Calculated properties

compound	space group	functional	remark	result
trigonal IrO2	P-3m1, no. 164	r2SCAN	the magnetic order is undecided	total magnetic moment 0.41 μB/formula unit
Co4Ni3Pt3Cu2	I4/mmm	mTASK	another spin order may be lower	total spin moment 11.61 μB per formula unit
rhombohedral InCe3Tl4S8	R-3m, no. 166	r²SCAN+rVV10	-	total magnetic moment 1.0 μB/formula unit
monoclinic W8NbTa2	C2/m, no. 12	r2SCAN	-	net magnetic moment 0.00 μB per formula unit
La4CuGa3	P4/mmm	r2SCAN	-	net moment per formula unit 0.00 μB
cubic ZnIrMnTi	F-43m, no. 216	r2SCAN	-	total magnetic moment per formula unit 3.74 μB
Sc2VFe3	P63/mmc	r2SCAN	-	total spin moment 2.63 μB per formula unit
B2O3	R-3c	PBE	-	total magnetization per formula unit 0.00 μB
HgSe6Br2	C2/m	r²SCAN+rVV10	-	magnetic moment per formula unit 0.00 μB
tetragonal SrCs2I4	I4/mmm, no. 139	r²SCAN+rVV10	-	magnetic moment 0.00 μB per formula unit
MgAg4Zn3	Im-3m	r2SCAN	-	magnetic moment 0.00 μB per formula unit
monoclinic BaI4	P21, no. 4	r²SCAN+rVV10	-	magnetic moment 0.00 μB per formula unit
monoclinic VTiO3	P21/m, no. 11	LDA	-	total magnetic moment 0.00 μB/formula unit
monoclinic CrNb3Ti2N6	Cm, no. 8	PBE	another spin order may be lower	total spin moment per formula unit 1.85 μB
trigonal CrSe2	P-3m1, no. 164	LDA (VWN)	-	total magnetic moment 2.16 μB/formula unit
NaYAg3Sc3Se8	R-3m	r2SCAN	-	total magnetic moment per formula unit 0.00 μB
Ir4Pt4CuNi5	P-1	HSE06	another spin order may be lower	total magnetic moment 8.17 μB per formula unit
K2PuPd3H12	R-3m	r2SCAN	-	magnetic moment 5.33 μB/formula unit
orthorhombic Cu6Pt3Ge	Cmmm, no. 65	r²SCAN+rVV10	-	total magnetic moment 0.00 μB per formula unit
TiIrSn	F-43m	r2SCAN	-	magnetic moment 1.0 μB/formula unit
cubic In4V	Im-3m, no. 229	r²SCAN+SOC	another spin order may be lower	magnetic moment per formula unit 1.00 μB
Pt4Si	C2/m	r2SCAN	-	net moment per formula unit 0.00 μB
Mg3ZnO4	Cm	r2SCAN	-	net moment per formula unit 0.00 μB
ScInSn	I41/amd	PBE	-	net moment 0.00 μB/formula unit